With PET-MAD-S 1.6 (machine-learned potential), we obtain for BaGeAs2 in I-42d a unit cell volume (16 atoms) of 456.0 Å³. With r2SCAN+rVV10, we obtain for Pr8O7Br8 in P-4m2 a cell volume V of 493.1 Å³, a number of atoms in the cell of 23 and a volume per atom of 21.44 Å³. With optB88-vdW, we obtain for Au2InSnSb2 in R3m a volume of the unit cell (hexagonal axes, 18 atoms) of 475.3 Å³. With rev-vdW-DF2, we obtain for Sc2SBr2 in R-3m a unit-cell volume (hexagonal axes, 15 atoms) of 338.4 Å³ and a volume per atom of 22.56 Å³. With r2SCAN, we obtain for SrMgIn6 in P4/mmm a cell volume V (8 atoms) of 226.6 Å³. Calculations on WICl3 in Immm with HSEsol yield a conventional cell volume (Z = 4) of 552.8 Å³ and a volume per atom of 27.64 Å³. Calculations on Ag2CdP2S6 in C2/c with r2SCAN+rVV10 yield a unit cell volume (44 atoms) of 942.0 Å³ and a volume per atom of 21.41 Å³. Calculations on rocksalt erbium antimonide with PET-OMat-S (machine-learned potential) yield a unit-cell volume of 233.3 Å³ and a number of formula units Z of 4.